[r²SCAN] La4Ir2Cu (No. 12), 193Ir Mössbauer spectrum: Ir isomer shift δ (vs. Ir metal) = 3.15 mm/s
[r²SCAN] ZrOS (P213), self-trapped hole (remark: no self-trapped carrier was found): polaron self-trapping energy = 0.00 eV
[LDA] CsZnCdBO3Cl2 (No. 146) (remark: doubtful: it includes the strain energy of another functional's geometry): mixing energy relative to CsZn2BO3Cl2 and CsCd2BO3Cl2 in the R32 structure = -1.438 meV per atom
[HSE06] C14H6N4O7 (No. 4): theoretical bandgap = 2.50 eV
[r²SCAN+rVV10] NiAl(110) on SrHfO3(001) (orthorhombic perovskite structure): separation between the metal and substrate slabs = 2.05 angstrom
[GW (G0W0@r²SCAN)] BaI2·2H2O (No. 15): theoretical bandgap = 6.03 eV
[r²SCAN+rVV10] triclinic HfZrO4(001) [baddeleyite (001)] grown on cubic C(100): work of interfacial separation = 2.71 J m⁻², minimum interfacial distance = 1.43 angstrom, interface dipole Δ = -1.52 eV
[r²SCAN+U+rVV10] VSe2F5 (P-1): energy separation to the next valence band of the same spin = 0.15 eV
[r²SCAN+rVV10] Ba2SrS3 (No. 164): ab-plane effective electron mass = 0.44 m0, electron effective mass along c = 0.45 m0
[HSE06] magnesium dinitrate (No. 164): theoretical min. direct gap = 3.89 eV, theoretical SOC-corrected band gap = 3.89 eV
[r²SCAN+rVV10] ordered CdTe0.2S0.8 (No. 119): elastic constant C11 = 86.3 GPa, elastic constant C12 = 38.2 GPa, elastic constant C13 = 52.2 GPa, elastic constant C33 = 65.0 GPa, elastic constant C44 = 21.2 GPa, elastic constant C66 = 9.4 GPa
[PET-OMat-S+D3(BJ) (machine-learned potential)] Cd7Se6Te (R3m), neutral Se vacancy (site 6 of 6), 42-atom cell, from the pure elements: defect formation energy = 2.66 eV